| Crystal | Symmetry | Method | Result |
|---|---|---|---|
| tetragonal Sn₂NbTiSb₂ | P4mm | r²SCAN | minimum Sn–Sn interatomic distance 2.79 Å; Ti–Sb nearest-neighbor distance 2.90 Å; Nb–Sb nearest-neighbor distance 2.97 Å |
| monoclinic Nd₅CeN₆ | C2/m | r²SCAN | Ce–N nearest-neighbor distance 2.48 Å; Nd–N nearest-neighbor distance 2.55 Å |
| BiInSe2 | R-3m | r2SCAN+rVV10 | Bi–Se nearest-neighbor distance 2.98 Å; In–Se nearest-neighbor distance 3.10 Å |
| orthorhombic Zn₄Rh₄La₃ | Immm | r²SCAN | Rh–Zn nearest-neighbor distance 2.58 Å; La–Rh nearest-neighbor distance 2.98 Å |
| K3NaOsO6 | R-3c | r²SCAN | Os–O nearest-neighbor distance 1.86 Å; Na–O nearest-neighbor distance 2.37 Å; K–O nearest-neighbor distance 2.73 Å |
| trigonal CrZnTeO₆ | P3̄1c | r²SCAN | Cr–O nearest-neighbor distance 1.91 Å; Te–O nearest-neighbor distance 1.93 Å; Zn–O nearest-neighbor distance 2.15 Å |
| orthorhombic PrGeSi | Imma | r²SCAN | minimum Si–Si interatomic distance 2.38 Å; Ge–Si nearest-neighbor distance 2.50 Å; Pr–Ge nearest-neighbor distance 3.20 Å |
| AcCoN3 | C2/m | r²SCAN | minimum N–N interatomic distance 1.18 Å; Co–N nearest-neighbor distance 1.66 Å; Ac–N nearest-neighbor distance 2.54 Å |
| tetragonal ZrTe₄ | P4/mcc | r2SCAN+rVV10 | minimum Te–Te interatomic distance 2.87 Å; Zr–Te nearest-neighbor distance 3.00 Å |
| monoclinic ScYTl₂S₄ | P2/m | r2SCAN+rVV10 | Sc–S nearest-neighbor distance 2.61 Å; Y–S nearest-neighbor distance 2.72 Å; Tl–S nearest-neighbor distance 3.15 Å |
| tetragonal InAu₂Zr₃ | P4/mmm | r²SCAN | Zr–Au nearest-neighbor distance 2.98 Å; minimum In–In interatomic distance 3.13 Å |
| tetragonal Ce₂CaTe₄ | I4̄2d | r2SCAN+rVV10 | Ca–Te nearest-neighbor distance 3.18 Å; Ce–Te nearest-neighbor distance 3.21 Å |
| orthorhombic FeCr₁₄V | Cmmm | r²SCAN | minimum Cr–Cr interatomic distance 2.55 Å; Cr–Fe nearest-neighbor distance 2.56 Å; V–Cr nearest-neighbor distance 2.56 Å |
| trigonal Al₂YbSi₂ | P3̄m1 | r²SCAN | Al–Si nearest-neighbor distance 2.50 Å; Yb–Si nearest-neighbor distance 2.96 Å |
| monoclinic Sn₄Au₂Ba₃ | C2/m | r²SCAN | Au–Sn nearest-neighbor distance 2.70 Å; Ba–Sn nearest-neighbor distance 3.66 Å |
| cubic Nb₃InBa₄O₁₂ | Im3̄m | r²SCAN | Nb–O nearest-neighbor distance 1.99 Å; In–O nearest-neighbor distance 2.15 Å; Ba–O nearest-neighbor distance 2.92 Å |
| monoclinic GaLa₃O | C2/m | r2SCAN+rVV10 | La–O nearest-neighbor distance 2.37 Å; minimum Ga–Ga interatomic distance 2.71 Å; La–Ga nearest-neighbor distance 3.08 Å |
| orthorhombic Sn₂Mg₅Sr | Immm | r²SCAN | Mg–Sn nearest-neighbor distance 2.89 Å; Sr–Sn nearest-neighbor distance 3.47 Å |
| Ba2LaPaO6 | P21/c | r²SCAN | Pa–O nearest-neighbor distance 2.18 Å; La–O nearest-neighbor distance 2.41 Å; Ba–O nearest-neighbor distance 2.67 Å |
| monoclinic Na₃NpO₄(OH)₂·6H₂O | C2/c | r2SCAN+rVV10 | O–H nearest-neighbor distance 0.97 Å; Np–O nearest-neighbor distance 1.89 Å; Na–O nearest-neighbor distance 2.32 Å |
| tetragonal InAu₂Pt₂Ba₇ | I4/mmm | r²SCAN | Ba–Pt nearest-neighbor distance 2.96 Å; Ba–Au nearest-neighbor distance 3.20 Å; Ba–In nearest-neighbor distance 4.24 Å |
| orthorhombic AuCeBaSe₂S | Cmcm | r2SCAN+rVV10 | Au–S nearest-neighbor distance 2.59 Å; Au–Se nearest-neighbor distance 2.61 Å; Ce–S nearest-neighbor distance 2.87 Å; Ba–S nearest-neighbor distance 3.16 Å |
| cubic ordered Hf₀.₅Zr₀.₅Co₂ | F4̄3m | r²SCAN | minimum Co–Co interatomic distance 2.44 Å; Hf–Co nearest-neighbor distance 2.87 Å; Zr–Co nearest-neighbor distance 2.87 Å |
| AgPdIO6 | P-31c | r²SCAN | I–O nearest-neighbor distance 1.91 Å; Pd–O nearest-neighbor distance 2.01 Å; Ag–O nearest-neighbor distance 2.39 Å |
| orthorhombic Ga₄Zn₂La | Cmmm | r²SCAN | minimum Zn–Zn interatomic distance 2.40 Å; Zn–Ga nearest-neighbor distance 2.58 Å; La–Ga nearest-neighbor distance 3.26 Å |
| TlNpSnSe3 | P21/m | r2SCAN+rVV10 | Sn–Se nearest-neighbor distance 2.73 Å; Np–Se nearest-neighbor distance 2.91 Å; Tl–Se nearest-neighbor distance 3.15 Å |
| monoclinic VOF₃ (vanadium oxytrifluoride) | Cm | r2SCAN+rVV10 | V–O nearest-neighbor distance 1.56 Å; V–F nearest-neighbor distance 1.74 Å |
| Tl2PuO2F4 | C2/m | r2SCAN+U | Pu–O nearest-neighbor distance 1.76 Å; Pu–F nearest-neighbor distance 2.22 Å; Tl–F nearest-neighbor distance 2.70 Å |
| monoclinic SnMg₃Rb₂As₄ | Cm | r2SCAN+rVV10 | Mg–As nearest-neighbor distance 2.57 Å; Sn–As nearest-neighbor distance 2.61 Å; Rb–As nearest-neighbor distance 3.42 Å |
| monoclinic Co₂Zr₅ | C2/c | r²SCAN | Zr–Co nearest-neighbor distance 2.51 Å |
| orthorhombic La₄SiBiN | Cmcm | r2SCAN+rVV10 | La–N nearest-neighbor distance 2.38 Å; La–Si nearest-neighbor distance 3.13 Å; La–Bi nearest-neighbor distance 3.36 Å |
| gamma2-Zn₁₃Co | - | r²SCAN | Co–Zn nearest-neighbor distance 2.49 Å; minimum Zn–Zn interatomic distance 2.51 Å |